Simulation summary

Mo3Ta2 (I4/mmm) / EAM (force field) / cell volume V (10 atoms): 164.7 Å³